DFT results

Task: estimate the r2SCAN+rVV10 with HSE06 band edges result for P-3m1 Pd3P2S8(0001) on R-3m Bi2Se3(0001).
Answer: valence-band edge of the film above that of the substrate -1.26 eV

Q: What does r2SCAN+rVV10 with HSE06 band edges give for the AgGaS₂(101) [I4̄2d]/CuGaSe₂(101) [I4̄2d] interface (remark: not checked against measurements)?
A: The valence-band edge of the film above that of the substrate is -0.83 eV and the conduction-band edge of the film above that of the substrate is 0.08 eV.

Q: What does r2SCAN+rVV10 with HSE06 band edges give for the ZnGeP₂(100) [I4̄2d]/MoO₃(100) [Pnma] interface?
A: The valence-band edge of the film above that of the substrate is 2.63 eV and the conduction-band edge of the film above that of the substrate is 1.29 eV.

Q: What does r2SCAN+rVV10 with HSE06 band edges give for the CuI(110) [F4̄3m]/TmNiSb(110) [F4̄3m] interface (remark: 4f levels left out)?
A: The valence-band edge of the film above that of the substrate is -0.84 eV and the conduction-band edge of the film above that of the substrate is 1.33 eV.

Task: estimate the r2SCAN+rVV10 with HSE06 band edges result for the CuAlTe₂(110) [I4̄2d]/Ca₃BiN(110) [Pm3̄m] interface.
Answer: valence-band edge of the film above that of the substrate -1.37 eV and conduction-band edge of the film above that of the substrate 0.0280 eV

Task: estimate the r2SCAN+rVV10 with HSE06 band edges result for the B₂O₃(011̄1) [P3₁21]/BaMgF₄(010) [Cmc2₁] interface.
Answer: valence-band edge of the film above that of the substrate 1.54 eV and conduction-band edge of the film above that of the substrate 0.587 eV

Q: What does r2SCAN+rVV10 with HSE06 band edges give for the Ag₂BaGeS₄(100) [I4̄2m]/YF₃(101) [Pnma] interface?
A: The valence-band edge of the film above that of the substrate is 5.73 eV and the conduction-band edge of the film above that of the substrate is -2.96 eV.

Task: estimate the r2SCAN+rVV10 with HSE06 band edges result for the InSe(0001) [P6₃/mmc]/Ge₂As₂Te₅(0001) [P3̄m1] interface.
Answer: valence-band edge of the film above that of the substrate -0.825 eV and conduction-band edge of the film above that of the substrate -0.155 eV